1. Sm3Si6N11 [P4bm]: r²SCAN molar heat capacity at constant volume at 50 K 38 J/(mol K), molar heat capacity at constant volume at 100 K 106 J/(mol K), molar heat capacity at constant volume at 200 K 224 J/(mol K), molar heat capacity at constant volume at 298 K 308 J/(mol K), molar heat capacity at constant volume at 600 K 428 J/(mol K), molar heat capacity at constant volume at 1000 K 470 J/(mol K)